Computed values

At the PBEsol level, monoclinic RuCo4 [C2/m] (remark: another spin order may be lower) shows a magnetic moment per formula unit of 4.96 μB.
At the r²SCAN+U level, triclinic FeZrF6 [P-1] shows a total spin moment of 0.00 μB per formula unit.
At the r2SCAN level, Zr3InC2 MAX phase shows a magnetic moment per formula unit of 0.00 μB.
At the PBE level, Dy3Cu4Ge4 [Immm] (remark: 4f moments left out) shows a net moment per formula unit of 0.00 μB.
At the r2SCAN level, Sc8Ni2In [C2/m] shows a magnetic moment of 0.00 μB per formula unit.
According to r2SCAN, cubic ZrBe [Pm-3m] has a total magnetic moment of 0.00 μB per formula unit.
At the r²SCAN+U+rVV10 level, Tl3FeCl5 [I422] shows a total magnetization per formula unit of 0.00 μB.
At the r²SCAN+U level, MgMnFeF6 [P42nm] shows a total spin moment per formula unit of 0.00 μB.
At the r2SCAN level, cubic Nb13Ge3 [Fm-3] shows a total magnetic moment of 0.00 μB per formula unit.
According to r²SCAN+U, Mg2MnNb2O8 [C2/c] has a magnetic moment per formula unit of 0.00 μB.
At the HSE06 level, tetragonal Ag2MgSiS4 [I-4] shows a magnetic moment of 0.00 μB per formula unit.
At the r2SCAN level, triclinic Sc23GeSe24S24 [P1] shows a total magnetic moment of 0.00 μB per formula unit.
According to optB86b-vdW, monoclinic SnBrF [P21/m] has a magnetic moment per formula unit of 0.00 μB.
At the r2SCAN level, trigonal Cu2S3 [P3m1] shows a total magnetic moment of 0.00 μB/formula unit.
At the rev-vdW-DF2 level, tetragonal yttrium oxide chloride shows a M_tot of 0.00 μB per formula unit.
According to r2SCAN, monoclinic Li2Ti2MnO7 [P21/m] (remark: another spin order may be lower) has a total magnetic moment per formula unit of 3.0 μB.
According to r2SCAN, Mn2Be17 [R-3m] has a total magnetic moment of 5.38 μB/formula unit.
According to r2SCAN, orthorhombic Na2CdGeO4 [Pmn21] has a magnetic moment of 0.00 μB/formula unit.
According to r2SCAN, monoclinic VFe3P4O16 [Pm] (remark: other calculations of this phase find no net moment) has a M_tot of 2.98 μB per formula unit.
According to r2SCAN, tetragonal Hf2Ir4InSn [P4/mmm] has a magnetic moment of 0.00 μB/formula unit.
According to r2SCAN, monoclinic Li2Fe5O8 [C2/m] has a magnetic moment per formula unit of 4.00 μB.
According to PBE, trigonal Ta4WAl3B [P-31m] has a total magnetic moment of 0.00 μB per formula unit.
At the HISS level, PrNi2In [Pmma] (remark: another spin order may be lower) shows a total magnetization per formula unit of 2.11 μB.
According to r²SCAN+SOC, tetragonal Hf2ZrVN4 [P4mm] (remark: not the ground state) has a net moment of 0.10 μB/formula unit.
According to r2SCAN, monoclinic AlReO4 [P2/c] has a magnetic moment per formula unit of 0.00 μB.
According to r2SCAN, hexagonal TaNbN2 [P63mc] has a total spin moment of 0.00 μB/formula unit.
According to r²SCAN+U, geikielite (magnesium titanium trioxide) has a magnetic moment per formula unit of 0.00 μB.
At the HSE06 level, delafossite AgScO2 [R-3m] shows a net magnetic moment of 0.00 μB per formula unit.
At the r2SCAN level, tetragonal YCu6Si2 [I4/mmm] shows a net moment of 0.00 μB/formula unit.
According to r²SCAN+U+rVV10, monoclinic C4H6Mn2O6 [P21/c] has a total spin moment of 0.00 μB/formula unit.
At the r2SCAN level, tetragonal La3Re2N7 [I4/mmm] shows a magnetic moment per formula unit of 1.84 μB.
According to r²SCAN+rVV10, monoclinic NaLiTeO4 [P2/m] has a magnetic moment per formula unit of 0.00 μB.